HSE06 + spin-orbit coupling predicts that electron carriers in BeZn₃Se₄ in I4̄2m, tetragonal has a Seebeck coefficient at 300 K (doping 1e+18 per cm³) of -263 μV/K, a Seebeck coefficient at 300 K (doping 1e+19 per cm³) of -99 μV/K and a Seebeck coefficient at 300 K (doping 1e+20 per cm³) of -26 μV/K.
r2SCAN+rVV10 gives amorphous Sn40Zn29Al18Ga13 oxide (remark: a learned potential made the glass) an electronic dielectric constant of 3.85 and a static dielectric constant of 13.3.